When the Ti-Zn-Ga compound Ti4ZnGa3 (space group Fmmm) is calculated with r²SCAN, the density is 6.30 g/cm^3, the energy above the convex hull of competing phases is 12 meV/atom, the cohesive energy (E_coh) is 4.06 eV atom⁻¹ and the density of states at the Fermi energy is 0.67 per eV per atom.
We ran r²SCAN on calcium nickel gallium germanide (Ca3NiGa3Ge2) (space group P-62m) and found that its unscreened Drude ħω_p is 3.40 eV, its lowest bare plasma energy over all polarisations is 2.94 eV, its lowest volume plasmon energy Ep is 13.66 eV, its solar absorptivity of the opaque material is 45 %, its daylight transmittance of a 10 nm film is 18 % and its hyperbolic window width is 0.00 eV.
We ran r2SCAN+rVV10 on orthorhombic Y3Ge5(010) grown on C49 ZrSi2(001) and found that its work of separation (WoS) is 1.87 J/m², its shortest interatomic distance across the interface is 2.43 Å and its contact potential difference Φ(film) − Φ(substrate) is -0.858 eV.
When strontium silver germanide (SrAg3Ge2) (space group C2/m) is calculated with r²SCAN, the unscreened Drude ħω_p is 3.98 eV, the lowest bare plasma energy over all polarisations is 3.12 eV, the lowest volume plasmon energy Ep is 12.08 eV, the Q_LSP (−ε′/ε″) at 633 nm is 0.15, the solar absorptivity of the opaque material is 43 % and the daylight transmittance of a 10 nm film is 39 %.
We ran r2SCAN+rVV10 on the (100) face of α-As2Te3 (space group C2/m) (Te-terminated, with As beneath, from the bulk band edges) and found that its E_vac − E_VBM is 4.83 eV.
We ran r2SCAN+SOC on hole carriers in strontium lanthanum tantalum oxide (Sr2LaTa3O11) (space group Immm) and found that its Seebeck coefficient S at T = 900 K and doping concentration 1e+18 cm⁻³ is 789 μV K⁻¹, its Seebeck coefficient S at T = 900 K and doping concentration 1e+19 cm⁻³ is 591 μV K⁻¹, its Seebeck coefficient S at T = 900 K and doping concentration 1e+20 cm⁻³ is 393 μV K⁻¹ and its Seebeck coefficient S at T = 900 K and doping concentration 1e+21 cm⁻³ is 205 μV K⁻¹.
We ran r2SCAN+U on the (010) face of zinc manganese tantalum oxide (Zn2MnTa2O8) (space group C2/c) (terminated by 2 O, with Zn2MnO2 (out of Zn2MnTa2O2), 2 Ta (out of Zn2MnTa2O2) and 4 O beneath) and found that its local moment on the manganese atoms nearest the surface is 4.04 μ_B.
When La2VIr4Si3 (space group P-4m2) is calculated with r²SCAN, the heat of formation is -1.02 eV atom⁻¹.
We ran PBEsol on SrCdYTaO6 (space group F-43m) (remark: doubtful) and found that its directionally averaged hole effective mass (harmonic mean) is 0.598 m_0.
When a neutral I vacancy (next to 2 Cd and 1 Sn) in cadmium tin iodide (CdSn2I6) (space group C2/m) (27 atoms per supercell) is calculated with HSE06+D3(BJ), the calculated largest energy gap near the Fermi level is 1.651 eV and the calculated energy separation between the highest filled and lowest empty states is 0.000 eV.
When K3Ag2PbCl9 (space group P-3m1) is calculated with r2SCAN+rVV10, the Ag 4d PDOS at EF (states/eV/Ag atom) is 0.86, the Pb 6s PDOS at EF (states/eV/Pb atom) is 0.19, the Pb 6p PDOS at EF (states/eV/Pb atom) is 0.075 and the Cl 3p PDOS at EF (states/eV/Cl atom) is 0.32.
When K2RuCl4F2 (space group C2/m) is calculated with r²SCAN, the magnetic moment is 0.00 μB/atom.
We ran r2SCAN+D3(BJ) on C4H8N2S2 (space group C2/c) (remark: doubtful) and found that its directionally averaged hole effective mass (harmonic mean) is 4.847 m_0.
We ran r²SCAN on 2H delafossite CuInO2 and found that its average LO phonon energy is 60 meV.
We ran r²SCAN on the Sr-Mg-In compound SrMg2In4 (space group I4/mmm) and found that its heat of formation is -0.29 eV atom⁻¹.
We ran HSE06+D3 on a sheet of GaCl (space group C2/m) (2 layers) (remark: doubtful) and found that its electron effective mass is 0.52 m_0.